Simulation summary

According to PET-MAD-S 1.6 (machine-learned potential), tetragonal Nb2IrPd (space group P4/mmm, tetragonal) has a unit-cell volume (Z = 1) of 64.32 Å³.
According to r2SCAN+U, TlFeCrF6 (space group I-4m2) has a unit-cell volume (18 atoms) of 261.5 Å³ and a volume per atom of 14.53 Å³.
According to DFT-r2SCAN, monoclinic Cu2GaAlTe2S2 (space group C2, monoclinic) has a unit-cell volume (16 atoms) of 362.6 Å³ and a volume per atom of 22.66 Å³.
According to DFT-r2SCAN, tetragonal CuGaGe2N4 (space group I-4, tetragonal) has a unit-cell volume (16 atoms) of 178.9 Å³.
According to DFT-PBEsol, tetragonal MnFe2CuN (space group P4/mmm, tetragonal) has a unit-cell volume (Z = 1) of 50.69 Å³.
At the r2SCAN+rVV10 level, TlHg2PaCl6 (space group Fm-3m) shows a unit-cell volume (40 atoms) of 1436 Å³ and a volume per atom of 35.91 Å³.
At the r2SCAN+U level, CoPdZrO6 (space group P-1) shows a unit-cell volume (18 atoms) of 208.3 Å³.
At the DFT-r2SCAN level, hexagonal Pt2ZrAl (space group P63/mmc, hexagonal) shows a unit-cell volume of 137.3 Å³, a number of formula units Z of 2 and a volume per atom of 17.16 Å³.
According to PET-OMat-S (machine-learned potential), cubic SrCaTi2O6 (space group Fm-3m, cubic) has a unit-cell volume of 480.5 Å³ and a number of formula units Z of 4.
At the MS-B86bl level, tetragonal SrPdAgAsSb (space group P4/nmm, tetragonal) shows a unit-cell volume of 230.2 Å³ and a number of atoms in the cell of 10.
At the rVV10 level, tetragonal C2HgN2 (space group I-42d, tetragonal) shows a unit-cell volume (Z = 8) of 813.7 Å³ and a volume per atom of 20.34 Å³.
At the r2SCAN+rVV10 level, triclinic C10H28Cl2N2O2S2 (space group P-1, triclinic) shows a unit-cell volume of 408.5 Å³, a number of formula units Z of 1 and a volume per atom of 8.880 Å³.